barium chlorapatite (Ba5(PO4)3Cl) by r2SCAN => electron–LO-phonon coupling constant αe 3.78, electron-polaron binding energy Eb 163 meV, effective longitudinal optical phonon frequency 41 meV
cubic MgRh2Se4 [No. 227] by r2SCAN => electron–LO-phonon coupling constant αe 0.080, electron-polaron binding energy Eb 2.5 meV, electron polaron effective mass 0.32 m_e, dimensionless Fröhlich hole–phonon coupling constant 0.180, binding energy of the hole polaron 5.6 meV, polaron mass for holes 1.4 m_e